| crystal | space group | system | functional | remark | result | experiment |
|---|---|---|---|---|---|---|
| Ta2V4C3S3 | C2/c | - | r2SCAN meta-GGA | - | largest spin magnetic moment in an atom-centered sphere 1.12 μ_B; relative energy of the lowest-lying non-altermagnetic spin structure (lowest altermagnet taken as zero) -33 meV per magnetic atom | - |
| Hg₂P₂O₇·2H₂O | P-1, No. 2 | - | r2SCAN meta-GGA | - | energy separation between the two highest valence bands 0.06 eV | - |
| C15H13F2NO4 | P-1 | - | r2SCAN meta-GGA | - | r2SCAN-calculated gap in the absence of spin-orbit effects 2.64 eV | - |
| CaCoN₃ | C2/m, No. 12 | - | r2SCAN meta-GGA | without LO-TO splitting | ω_max(Γ) 1962 1/cm | - |
| CsScP₂Se₂S₅ | C2, No. 5 | - | r²SCAN+rVV10 | - | average volume of cesium atoms by Bader partitioning 38.2 Å³; average volume of scandium atoms by Bader partitioning 10.5 Å³; average volume of phosphorus atoms by Bader partitioning 11.5 Å³; average volume of selenium atoms by Bader partitioning 34.5 Å³; average volume of sulfur atoms by Bader partitioning 30.6 Å³ | - |
| monoclinic Li₃Fe₂(PO₄)₃ | - | - | r²SCAN+U | - | closest P–O contact distance 1.51 angstrom; closest Fe–O contact distance 1.89 angstrom; closest Li–O contact distance 1.91 angstrom | - |
| HfZr₆Bi₂ | P-62m, No. 189 | - | r2SCAN meta-GGA | - | average volume of hafnium atoms by Bader partitioning 28.1 Å³; average volume of zirconium atoms by Bader partitioning 19.8 Å³; average volume of bismuth atoms by Bader partitioning 33.9 Å³ | - |
| BaIrPtGa₂ | P4/nmm, No. 129 | (1 0 0) surface, film thickness 6.6 Å | HSE06 hybrid DFT | doubtful | density of states within about 0.2 eV of the Fermi energy 0.311 states/eV per atom | - |
| CaB₂O₄ | C2/c, No. 15 | - | r2SCAN meta-GGA | - | ΔEf -2.91 eV atom⁻¹ | CaB2O4 (Pbcn): formation enthalpy = -2027.1 kJ/mol (298 K) |
| Cs₂Ge₃Cl₈ | C2/m, No. 12 | - | r²SCAN+rVV10 | - | energy above the convex hull 105 meV atom⁻¹; energy of cohesion 3.21 eV atom⁻¹; ρ 3.14 g/cc | - |
| InGeO₃ | C2/c, No. 15 | - | r2SCAN meta-GGA | - | ΔEf -1.62 eV atom⁻¹ | - |
| SbI₂Cl | P-1, No. 2 | - | r²SCAN+rVV10 | - | bulk modulus B 8 GPa | - |